DFT results

We ran r2SCAN+rVV10 with HSE06 band edges on an aluminum vacancy (VAl) in Cs3Al2Sb3 (P21/m, #11) (remark: further charges may be stable) and found that its emission width at 300 K (hole capture at charge 0) is 0.33 eV.

When a fluorine atom occupying a selenium lattice site (FSe) in Rb3GePSe7 (P-1, #2) (site 2i at 0.46 0.08 0.28) is calculated with r2SCAN+rVV10 with HSE06 band edges, the emission width at 300 K (hole capture at charge 0) is 0.47 eV.

When an oxygen vacancy (VO) in Ba6Sc2Al4O15 (P2/c, #13) (site 4g at 0.32 0.18 0.69) is calculated with r2SCAN with HSE06 band edges (remark: further charges may be stable), the emission width at 300 K (hole capture at charge 0) is 0.64 eV.

When a carbon atom occupying an oxygen lattice site (CO) in Sr2PO3N (Pnma, #62) (site 8d at 0.23 0.53 0.33) is calculated with r2SCAN with HSE06 band edges, the emission width at 300 K (hole capture at charge -2) is 0.64 eV.

When a gallium self-interstitial (Ga_i) in beta-Ga2Se3 is calculated with r2SCAN with HSE06 band edges, the emission width at 300 K (hole capture at charge +2) is 0.38 eV.

When a zirconium atom occupying an yttrium lattice site (ZrY) in Y2OS2 (P21/c, #14) (site 4e at 0.08 0.14 0.32) is calculated with r2SCAN with HSE06 band edges (remark: further charges may be stable), the emission width at 300 K (hole capture at charge 0) is 0.44 eV.

We ran r2SCAN+rVV10 with HSE06 band edges on a boron atom occupying a silicon lattice site (BSi) in SiSe2 (P21/c, #14) (site 4e at 0.16 0.15 0.28) (remark: further charges may be stable) and found that its emission width at 300 K (electron capture at charge 0) is 0.43 eV.

When As vacancy in Cd2SiAs4 (Pnma) (site 4c at 0.1 0.25 0.96) is calculated with r2SCAN with HSE06 band edges (remark: further charges may be stable), the emission width at 300 K (hole capture at charge -2) is 0.23 eV.

When a zirconium atom occupying an yttrium lattice site (ZrY) in YOF (Pnma, #62) is calculated with r2SCAN with HSE06 band edges (remark: further charges may be stable), the emission width at 300 K (hole capture at charge 0) is 0.73 eV.

When an antimony atom occupying a sulfur lattice site (SbS) in cubic ZnS is calculated with DD-RSH-CAM, the emission width at 300 K (electron capture at charge 0) is 0.40 eV.

When an oxygen self-interstitial (O_i) in Bi2PdZrO6 (C2, #5) is calculated with r2SCAN with HSE06 band edges (remark: further charges may be stable), the emission width at 300 K (electron capture at charge -1) is 0.51 eV.

When Zr on Zn's site in ZnTe (F-43m) is calculated with DD-RSH-CAM, the emission width at 300 K (hole capture at charge 0) is 0.23 eV.

When a magnesium atom occupying a holmium lattice site (MgHo) in CsHoZnTe3 (Cmcm, #63) is calculated with r2SCAN+rVV10 with HSE06 band edges (remark: further charges may be stable), the emission width at 300 K (electron capture at charge 0) is 0.48 eV.

We ran HSE06 on a zirconium atom occupying a magnesium lattice site (ZrMg) in MgO (Fm-3m, #225) and found that its emission width at 300 K (hole capture at charge +1) is 0.79 eV.

When a selenium-on-cadmium antisite defect (SeCd) in Cd4SeS3 (R3m, #160) (site 3a at 0 0 0.5) is calculated with r2SCAN+rVV10 with HSE06 band edges (remark: further charges may be stable), the emission width at 300 K (electron capture at charge +1) is 0.42 eV.

We ran r2SCAN with HSE06 band edges on a silicon-on-arsenic antisite defect (SiAs) in chalcopyrite CdSiAs2 and found that its emission width at 300 K (electron capture at charge 0) is 0.20 eV.